Computed values

MnCuZn6 (P4/mmm, tetragonal); TASK; density of states within about 0.2 eV of the Fermi level 0.235 states/eV per atom; spin polarisation near the Fermi level -21.34 %; largest spin moment on one atom 3.921 μB
Pb7Bi2 (P-31m, trigonal), (0001) in-plane biaxial strain of -2.4%, no out-of-plane cell relaxation; r2SCAN+SOC (remark: doubtful: the k-mesh, or the interpolation on it, may be too coarse); density of states within about 0.2 eV of the Fermi level 0.633 states/eV per atom; energy relative to the unstrained cell 11.45 meV/atom; mean in-plane stress, positive in tension -2.574 GPa
(100) Pd8SbP2 surface (C2/m, monoclinic), 3.5 Å slab; r2SCAN+SOC; density of states within about 0.2 eV of the Fermi level 0.735 states/eV per atom
ordered W0.5Mo0.5Pt (Cmmm, orthorhombic); r²SCAN; density of states within about 0.2 eV of the Fermi level 0.749 states/eV per atom; mean Fermi velocity 4.024 10⁵ m/s; Drude plasma energy (mean over directions) 5.902 eV; resistivity times mean free path, ρλ (mean over directions) 8.444 10⁻¹⁶ Ω m²
Ti2C (Pnnm), on the lattice of Sc2C; HSE; density of states within about 0.2 eV of the Fermi level 0.587 states/eV per atom
BaAu2Si (P63/mmc, hexagonal), constrained to the BaNi2Si lattice; HISS; density of states within about 0.2 eV of the Fermi level 0.337 states/eV per atom
Nb6PtGa (Pm-3, cubic); r²SCAN; density of states within about 0.2 eV of the Fermi level 1.410 states/eV per atom
Nb (Fddd, orthorhombic); WC; density of states within about 0.2 eV of the Fermi level 1.105 states/eV per atom; mean Fermi velocity 5.647 10⁵ m/s
Ge2SiC (P-4m2, tetragonal), +2.25% [110] uniaxial strain, lateral dimensions fixed; TASK; density of states within about 0.2 eV of the Fermi level 0.023 states/eV per atom
Ti4AlO2S (P-6m2, hexagonal); HSE; density of states within about 0.2 eV of the Fermi level 0.371 states/eV per atom; shear modulus (Hill average) 118.8 GPa; Young's modulus (Hill average) 292.6 GPa; elastic constant C11 314.7 GPa; elastic constant C12 97.31 GPa; elastic constant C13 120.1 GPa
KTiS2 (R3m, rhombohedral); r2SCAN+D3(BJ); density of states within about 0.2 eV of the Fermi level 0.705 states/eV per atom; mean Fermi velocity 2.796 10⁵ m/s
ordered Cs0.5Li0.5Ag2Bi (P3m1, trigonal); r²SCAN; density of states within about 0.2 eV of the Fermi level 0.268 states/eV per atom
SrMgAu2In2 (P-3m1, trigonal); AM05; density of states within about 0.2 eV of the Fermi level 0.389 states/eV per atom
SnInO4 (I-4m2, tetragonal), (110) in-plane biaxial strain of -3.6%, no out-of-plane cell relaxation; r²SCAN; density of states within about 0.2 eV of the Fermi level 0.952 states/eV per atom; mean in-plane stress, positive in tension -11.05 GPa
Hf5Si (R32, rhombohedral), constrained to the Ti5Si lattice; rev-vdW-DF2; density of states within about 0.2 eV of the Fermi level 0.659 states/eV per atom
Cu2HgSnSTe3 (Cm), +1% uniaxial strain along [010]; DFT-LDA; density of states within about 0.2 eV of the Fermi level 0.067 states/eV per atom